Cd2SeTe [P3m1] by PBEsol+D3(BJ) -> unit cell volume 119.0 Å³, number of atoms in the cell 4
WPt3 [I4/mmm] by GGA-PBE -> unit cell volume (Z = 2) 124.1 Å³, volume per atom 15.51 Å³
monoclinic Al3PAsSb [Cm, No. 8] by LDA -> unit cell volume (Z = 4) 567.1 Å³, volume per atom 23.63 Å³
RhAgF6 [R-3] by WC -> unit cell volume (hexagonal axes) 326.5 Å³, number of formula units Z 3, volume per atom 13.61 Å³
RbK2Tl2In2I7 [R-3m] by HSE06 -> unit cell volume (hexagonal axes) 1921 Å³, number of atoms in the cell 42, volume per atom 45.74 Å³
tetragonal ordered InTa0.5Nb1.5Ge2Sb [I4mm, No. 107] by WC -> unit cell volume (24 atoms) 460.6 Å³
monoclinic MgSn3O4 [Cm, No. 8] by SevenNet-l3i5+D3(BJ) (machine-learned potential) (remark: doubtful: it relaxed to a cell whose proportions differ from the given one's by over 8%) -> unit cell volume 247.4 Å³, number of formula units Z 2
tetragonal LaNiZn [P4/nmm, No. 129] by optB88-vdW -> unit cell volume (6 atoms) 122.4 Å³, volume per atom 20.40 Å³
CrTiO4 [Cc] by r²SCAN+U -> unit cell volume (48 atoms) 479.5 Å³
tetragonal ZrMo3 [P4/mmm, No. 123] by r²SCAN -> unit cell volume (4 atoms) 67.96 Å³
Mo2Re2ZnAl [Cm] by PET-OMAD-S (machine-learned potential) -> unit cell volume 174.1 Å³, number of atoms in the cell 12, volume per atom 14.51 Å³
Co2B [I4/mcm] by r²SCAN+rVV10 -> unit cell volume (Z = 4) 102.5 Å³